crystal; symmetry; case; theory; bulk modulus K [GPa]
VMo3N4 (vanadium molybdenum nitride); P-6m2, #187; -; DFT-r2SCAN; 366
Ti2Ni4ZnAl intermetallic; P-3m1, #164; on the lattice of Hf2Ni4ZnAl; DFT-HSE06; 107
Sr2AuGa intermetallic; Amm2, #38; -; DFT-r2SCAN; 35
NaY2AgSe4; P2/m; -; DFT-PBEsol; 54